r2SCAN meta-GGA run on Nb₂RhIr₅ in Pbam finished: absorption of a small sphere in water (400 to 700 nm) = 5.6 μm²/μm³, absorption of a small sphere in water (700 to 1350 nm) = 2.8 μm²/μm³
r2SCAN+rVV10 run on CuSnTe₂ in P2/m finished: absorption of a small sphere in water (400 to 700 nm) = 11 μm²/μm³, absorption of a small sphere in water (700 to 1350 nm) = 5.7 μm²/μm³